Calculated properties

At the PET-MAD-S 1.6 (machine-learned potential) level, GeSn4C [Imm2, no. 44] shows a unit cell volume of 310.3 Å³, a number of formula units Z of 2 and a volume per atom of 25.86 Å³. At the r²SCAN+rVV10 level, NbPbSe2 [P-6m2, no. 187] shows a unit cell volume (4 atoms) of 96.88 Å³. According to HSE06 hybrid DFT, Mg2Hg2Se3Te [P-4m2, no. 115] has a unit cell volume of 233.7 Å³ and a number of formula units Z of 1. According to SevenNet-l3i5 (machine-learned potential), GeCO4 [Cc, no. 9] has a unit cell volume (Z = 4) of 276.7 Å³. According to r2SCAN meta-GGA, Al8NiTa2Nb [Fmmm, no. 69] has a unit cell volume of 1479 Å³ and a number of formula units Z of 8. According to DFT (PBEsol), Ni5CoFe2 [Cmmm, no. 65] has a unit cell volume of 169.4 Å³, a number of formula units Z of 2 and a volume per atom of 10.59 Å³. At the DFT (PBE) level, SiSn [Imm2, no. 44] shows a unit cell volume of 332.7 Å³ and a number of atoms in the cell of 12. At the optB88-vdW level, Zn2Ca [Imma, no. 74] shows a unit cell volume (Z = 4) of 249.6 Å³.